Crystal & Space group & Theory & Result \\
\hline
tetragonal Rh$_{2}$ZrSc & No. 123 & r2SCAN+rVV10 & cell volume V 68.30 Å³; number of formula units Z 1 \\
NaLiCu2Hf4Se10 & Amm2 & MACE-MPA-0+D3(BJ) (machine-learned potential) & cell volume V 776.9 Å³; number of atoms in the cell 36 \\
La6P5Te & C2/m & r2SCAN+rVV10 & cell volume V (24 atoms) 685.9 Å³ \\
monoclinic H$_{2}$CdSiO$_{4}$ & No. 6 & DFT (LDA) & cell volume V 63.82 Å³; number of atoms in the cell 8 \\
tetragonal GaNaGeSe$_{4}$ & No. 82 & vdW-DF3-opt2 & cell volume V 380.1 Å³; number of atoms in the cell 14 \\
Y2Sc2Si3 & P-6m2 & DFT-PBEsol & cell volume V 172.1 Å³; number of atoms in the cell 7 \\
MnTa4S8 & P63/mmc & r2SCAN+rVV10 & cell volume V 475.3 Å³; number of atoms in the cell 26 \\
orthorhombic Na$_{4}$CsCl$_{5}$ & No. 59 & r2SCAN+rVV10 & cell volume V 501.2 Å³; number of formula units Z 2; volume per atom 25.06 Å³ \\
orthorhombic Ti$_{2}$CN & No. 59 & GFN1-xTB (tight binding) & cell volume V (Z = 2) 76.21 Å³; volume per atom 9.526 Å³ \\
orthorhombic Co$_{5}$IrTa$_{2}$ & No. 38 & MACE-MPA-0 (machine-learned potential) & cell volume V (Z = 2) 203.9 Å³ \\
wurtzite-derived Mg$_{2}$SbN$_{3}$ & No. 36 & DFT-HSE06 & cell volume V 322.5 Å³; number of atoms in the cell 24 \\
orthorhombic CoMo & No. 51 & MS1 & cell volume V (4 atoms) 50.29 Å³ \\
Co2WSi2 & Fmmm & DFT-HSE06 & cell volume V 239.1 Å³; number of atoms in the cell 20 \\
rhombohedral Al$_{8}$P$_{7}$As & No. 146 & optB88-vdW & cell volume V (hexagonal axes) 938.1 Å³; number of formula units Z 3; volume per atom 19.54 Å³ \\
monoclinic Hf$_{2}$FeAgF$_{11}$ & No. 12 & PBE+U & cell volume V (30 atoms) 460.2 Å³; volume per atom 15.34 Å³ \\
monoclinic IrSbP & No. 14 & DFT-r2SCAN & cell volume V (Z = 4) 223.9 Å³; volume per atom 18.66 Å³ \\